Compound  Space group  Functional  Remark  net magnetization [μ_B/atom]  measured
Cs2CuPdO4  Amm2  DFT-r2SCAN  -  0.00  -
corundum-type diiridium trioxide  -  DFT-r2SCAN  -  0.00  -
NaSi2N3  Cmc21  DFT-HSE06  -  0.00  -
Na7Sr8CaMn8H48  F222  DFT-r2SCAN  the magnetic order is undecided  0.21  -
Zr3Pd4Bi4  I-42m  DFT-r2SCAN  -  0.00  -
ZrZnAlGe  I-4m2  DFT-r2SCAN  -  0.00  -
Ti2Si2CrC5  P3m1  DFT-HSE06  -  0.20  -
La3AsS2  Immm  DFT-r2SCAN  -  0.00  -
Y3SbP  Pnma  r²SCAN+rVV10  -  0.04  -
Li2Zn2InGaP4  P-4m2  DFT-HSE06  -  0.00  -
Hf2Pt3  I4/mmm  DFT-r2SCAN  -  0.00  -
L21 GdPd2In  -  DFT-r2SCAN  -  0.00  -
MnCoSn  I4mm  LDA (VWN)  -  1.46  MnCoSn (Ni2In type, P63/mmc): saturation moment per atom 0.7 μB
NiCo2Pd  P3m1  HSE12s  -  1.18  -
V5WRu6  P2/m  DFT-r2SCAN  -  0.00  -
RbPbNpCl6  P-31c  r²SCAN+rVV10  -  0.44  -
Ni2Rh  Immm  DFT-r2SCAN  -  0.87  -
Mg5Ni6In  Cmmm  DFT-r2SCAN  -  0.15  -
Mn3TiO8  P63mc  r²SCAN+U  -  0.75  -
Mo9Ge  C2/m  DFT-PBEsol  -  0.00  -
Rb5Np2F12  P-1  r²SCAN+U  -  0.37  -
Ba3Cr2O8  C2  r²SCAN+U  -  0.15  -
Li2FeTe2  C2/m  DFT-r2SCAN  -  0.00  -
ZnGa2SiAs4  I-4  DFT-r2SCAN  -  0.00  -
Ni2AlZr2N5  P-1  DFT-r2SCAN  -  0.00  -
La2Zn2Ga  C2/m  DFT-r2SCAN  -  0.12  -
monoclinic lutetium nickelate  -  DFT-r2SCAN  -  0.20  -
CuAuF4  I4/mcm  DFT-r2SCAN  -  0.00  -
TaFeNiAl  F-43m  DFT-r2SCAN  -  0.50  -
NaPb3PmO5  Pmna  DFT-r2SCAN  4f moments left out  0.00  -
AgMgHg2F8  P-1  DFT-r2SCAN  -  0.00  -
HgCdO2  C2/m  r²SCANh  -  0.00  -